According to r2SCAN meta-GGA, Y₂Mg₃Cu₄ (space group C2/m) has a Re ε_r at 633 nm wavelength of -11 and an ε_2 at 633 nm of 15.

At the HSE06 hybrid DFT level, the Cuᵢ–La_Hf pair in m-hafnium oxide shows an association energy (E_F = E_v + E_g/2, energy cost of separating the pair) of 0.42 eV, an association energy (n-type limit, E_F = E_c, energy cost of separating the pair) of 0.12 eV and an association energy (neutral pair from neutral constituents, energy cost of separating the pair) of 4.67 eV.

According to r²SCAN+U, AgNiIrF₆ (space group P-31c) (T = 600 K) has a cubic anharmonicity of the forces at classical thermal amplitudes as a percentage of the harmonic term of 28, a four-phonon share of heat-carrying phonon scattering in per cent of 25 and a Wigner coherence term as a percentage of total κ_L of 34.

According to r2SCAN meta-GGA, MgB₂C₂ (space group Cmce) has an electron Fröhlich parameter α_e of 0.553, a polaron binding energy for electrons of 38 meV, an electron effective mass including polaronic renormalisation of 0.74 m₀, an α_h of 0.622, a polaron binding energy for holes of 43 meV and an effective mass of the hole polaron of 0.73 m₀.

At the r2SCAN meta-GGA level, K₂PbSn₂Se₄ (space group C2/m) shows a computed minimum direct band gap of 1.054 eV.

According to r2SCAN meta-GGA, neutral V_Li in Li₄LaAg₅ (space group P4/mmm) (Wyckoff position 2g (0, 0, 0.23), Li-rich limit) (remark: Another defect let the crystal relax to a form that is 5 meV per atom lower, so the crystal may be unstable, though in a metal so small a gain may come from the sampling of k-points) has a formation enthalpy of 1.07 eV.

According to r²SCAN+rVV10 shifted to the HSE06 gap, C₆H₆AgNO₃S (space group P2₁/c) has a n(0) of 1.81, an ε_∞ of 3.27, a real refractive index (589 nm) of 1.85, a long-wavelength birefringence of 0.270, a birefringence value (Δn) at λ = 589 nm of 0.318 and an Abbe number V_d of 24.

At the r2SCAN meta-GGA level, TmRh3B2 (space group P6/mmm) shows an average Bader charge of Tm of 1.69 e, an average Bader charge of Rh of -0.51 e and an average Bader charge of B of -0.08 e.

At the r²SCAN+U level, NaYCoWO₆ (space group P2₁) shows an elastic constant C11 of 228 GPa, an elastic constant C12 of 104 GPa, an elastic constant C13 of 97.9 GPa, an elastic constant C22 of 239 GPa, an elastic constant C23 of 104 GPa and an elastic constant C33 of 223 GPa.

According to r2SCAN meta-GGA, La₈MgCo₄ (space group C2/m) has a Mg-site V_zz of -0.61 ×10²¹ V/m², a Mg-site field-gradient asymmetry parameter of 0.33, an absolute value of eQV_zz/h at the magnesium nucleus of 2.91 MHz and a highest zero-field quadrupole resonance frequency of the Mg nuclei of 0.856 MHz.

At the SevenNet-l3i5 (machine-learned potential) level, Ru₂CoAl₃ (space group P4/mmm) shows a min. optical phonon freq. at Γ (imag. as negative) of 102.8 1/cm.

At the SOGGA11 level, Ca₄Rh₂NiPdZn₂ (space group Cm) shows an enthalpy of formation of -0.44 eV/atom.